Simulation summary

Crystal & Space group & Case & Functional & Remark & Result \\
\hline
monoclinic Ca$_2$Rh$_2$Fe$_2$As$_3$P & C2, #5 & - & SevenNet-l3i5 (machine-learned potential) & - & ΔE$_f$ -0.71 eV/atom \\
C16H8Te3 & P212121 & - & LDA & - & volume 12.7 A^3/atom \\
CuMgPuSe3 & P21/m & - & r2SCAN & - & magnetization 0.44 T \\
orthorhombic Pb$_2$Zn$_3$S$_2$Se$_3$ & Imm2, #44 & - & TASK & doubtful & hole effective mass (harmonic mean over directions) 0.658 m_e \\
monoclinic Na$_2$In$_2$SiS$_6$ & Cc, #9 & - & r2SCAN & signs depend on the cell's orientation & d11 coefficient 15.9 pC/N; d12 coefficient -10.6 pC/N; d13 coefficient -7.6 pC/N; d15 coefficient -0.6 pC/N; d24 coefficient 13.1 pC/N; d26 coefficient -6.0 pC/N \\
KAgOsCl6 & P312 & Se substituting for Cl, 1 in 18 & r²SCAN+rVV10 & doubtful: it includes the strain energy of another functional's geometry & substitution energy 1.34 eV \\
BiMg2O2(PO4) & Cmcm & - & HSE06 & - & high-frequency relative permittivity 3.20; refr. index 1.79; double refraction 0.129; sub-bandgap reflectance 0.080; electronic polarizability volume 12.4 Å³ per formula unit \\
rhombohedral Ir$_4$Ni & R-3m, #166 & under biaxial strain of -2% in the (0001) plane & PBEsol & without LO-TO splitting & highest optical phonon frequency at Γ 266 1/cm \\
monoclinic CaSiO$_3$ & P2$_1$/c, #14 & - & HSE06 & - & computed band gap E$_g$ 6.74 eV \\
tetragonal Ba$_2$Sr$_2$Bi$_2$Se & I4/mmm, #139 & - & r2SCAN & - & r²SCAN energy gap without spin-orbit interaction 0.81 eV \\
tetragonal TiPd$_{14}$Ag & P4/mmm, #123 & - & r2SCAN & - & ρλ along the worst axis 12.2 ×10⁻¹⁶ Ω m² \\
orthorhombic Li$_2$MnSiO$_4$ & Pmn2$_1$, #31 & at T = 600 K & r²SCAN+U & - & median heat-carrier MFP 24 nm; median velocity of the phonons responsible for heat conduction 3.3 km s⁻¹; median phonon lifetime (heat-carrying modes) 6.4 ps \\